crystal  symmetry  case  theory  remark  result  measured
Ag2RuCl6  P-1  -  r2SCAN+rVV10 shifted to the HSE06 gap  -  refractive index at 589 nm for light polarized at 52° to a 2.33; n(589 nm, E nearly ⊥ ac) 2.63; RI at 589 nm (26° from the c axis) 3.91  -
PbSe  P63/mmc  -  r2SCAN+rVV10 shifted to the HSE06 gap  -  RI (long-wavelength limit) 4.15; optical permittivity ε$_{opt}$ 17.3; real refractive index (589 nm) 5.29; long-wavelength birefringence 1.080; Δn at 589 nm 1.697; threshold energy for direct absorption of 1 per micrometer 0.70 eV  PbSe (NaCl type, Fm-3m): electronic permittivity 25.2 (77 K); PbSe (NaCl-type, Fm-3m): refractive index 4.54 (at 6000 nm)
cubic yttrium zirconium nitride (YZr$_3$N$_4$)  Pm-3m  -  r2SCAN meta-GGA  -  L* value 95; a* value -17; CIELAB b* 65; chroma C* 67  -
LaSc2Pd4Al  R-3m  -  r2SCAN meta-GGA  -  5d-projected local density of states at the Fermi level per eV per lanthanum atom 0.91; 4f-projected local density of states at the Fermi level per eV per lanthanum atom 0.078; 3d-projected local density of states at the Fermi level per eV per scandium atom 0.88; 4d-projected local density of states at the Fermi level per eV per palladium atom 0.12; 3p-projected local density of states at the Fermi level per eV per aluminum atom 0.58  -
RbCrVCl6  P312  (11-20) surface, 6.2 Å film  HSE06 hybrid DFT  -  surface energy σ 0.2 J/m²  -
amorphous SnO2  -  Cu on Sn's site, mean over sites  HSE06 hybrid DFT  this method missed its lab check; a learned potential made the glass; only 3 of 6 sites gave a value  unrelaxed charge transition level from E$_{VBM}$, -1 → 0 in the -1 geometry 0.27 eV; E$_{CBM}$ − ε$_{vert}$(-1→0) 2.06 eV  -
Cs2MnSnTe4  P-1  -  DFT-LDA  -  maximum atom-resolved spin moment 4.628 μ_B  -
triclinic PrB$_2$O$_4$Cl  P-1  at 300 K  r2SCAN meta-GGA  -  50% quantile of the κ$_L$-weighted phonon frequency distribution for a 100 nm grain size 175 cm⁻¹; 90% quantile of the κ$_L$-weighted phonon frequency distribution for a 100 nm grain size 796 cm⁻¹  -